Calculated properties

We ran RPBE on the (110) surface of Ni2TiSn (Fm-3m) and found that its adsorption energy of atomic hydrogen at the GGA-RPBE level is -0.72 eV, its adsorption energy of atomic nitrogen at the GGA-RPBE level is -1.39 eV and its RPBE adsorption energy difference E_ads(H) − E_ads(N) is 0.67 eV. When wurtzite AlP (P63mc) (+2% biaxial strain in the (0001) plane) is calculated with GFN1-xTB (tight binding), the cell volume per atom is 22.2 Å3/atom.